Calculated properties

We ran DFT-r2SCAN on CuGa2O10Se3 (Pmna, #53) and found that its net magnetic moment is 0.00 μB per formula unit.